DFT results

HSE06 gives orthorhombic Nb4N3 (Cmmm) a cell volume of 163.4 Å³ and a number of atoms in the cell of 14.
PBE+D3(BJ) gives HfSnS4 (P-3m1) a unit cell volume of 132.2 Å³ and a number of formula units Z of 1.